Calculated properties

compound	symmetry	case	functional	remark	formation energy with Fermi level in mid gap [eV]
Mg4CdS5	I-4m2	Cd on S's site, site 4f at 0 0.5 0.05, in the growth that favours it most	r2SCAN with HSE06 band edges	-	2.63
ZnInGaO4	R3m	Si on In's site, in the growth that favours it most	r2SCAN with HSE06 band edges	further charges may be stable	0.55
Li2GeF6	P42/mnm	S on F's site, site 8j at 0.31 0.31 0.35, in the growth that favours it most	r2SCAN with HSE06 band edges	further charges may be stable	2.88
ordered MgSe$_{0.5}$S$_{0.5}$	#166	Al-for-Mg substitution, growth conditions most conducive to defect formation	r2SCAN with HSE06 band edges	-	0.21
spinel Y$_{2}$MgS$_{4}$	-	Ho-for-Y substitution, growth conditions most conducive to defect formation	r2SCAN with HSE06 band edges	-	0.04
Be1 Se2 Zn1	#122	Be monovacancy, growth conditions most conducive to defect formation	r2SCAN with HSE06 band edges	further charges may be stable	0.25
ordered Mg$_{0.75}$Zn$_{0.25}$O	#221	O monovacancy, defect at 3d (0.5, 0, 0), synthesis conditions under which it forms most readily	r2SCAN with HSE06 band edges	further charges may be stable	2.39
Ca4 Ni1 O6	#167	Ni self-interstitial, host decomposition products as atomic reservoirs	r2SCAN with HSE06 band edges	further charges may be stable	3.85
α-TeO2	P41212	Ho on Te's site, in the growth that favours it most	r2SCAN with HSE06 band edges	-	1.02
Al2 O9 Y4	#14	N-for-O substitution, site 4e, (x, y, z) = (0.11, 0.74, 0.54), μ limit with the lowest defect E$_{form}$	r2SCAN with HSE06 band edges	-	1.74
Ag2CdSiTeSe3	Cm	Te vacancy, in the growth that favours it most	r2SCAN+rVV10 with HSE06 band edges	-	1.54
Ca2 O10 Si2 Sn1 Ti1	#2	interstitial H atom, growth conditions most conducive to defect formation	r2SCAN with HSE06 band edges	further charges may be stable	0.08
Mg1 N2 Sn1	#122	Al-for-Sn substitution, host decomposition products as atomic reservoirs	r2SCAN with HSE06 band edges	further charges may be stable	1.67
As1 S1	#60	N-for-S substitution, 8d site (0.11, 0.39, 0.54), growth conditions most favorable to the defect	r2SCAN+rVV10 with HSE06 band edges	-	2.34
Mg2 O4 Si1	#164	Mg-on-Si antisite, growth conditions most conducive to defect formation	r2SCAN with HSE06 band edges	further charges may be stable	2.55
Mo1 S1 Se1	#164	F-for-Se substitution, growth conditions most conducive to defect formation	r2SCAN+rVV10 with HSE06 band edges	-	1.29